DFT results

formula; space group; theory; result
CaO6SrTi2; Amm2; MACE-MPA-0 (machine-learned potential); "volume of the unit cell 240.0 Å³; number of formula units Z 2"
P4PdPt; P2_1/c; r2SCAN+rVV10; "conventional cell volume 187.1 Å³; number of formula units Z 2"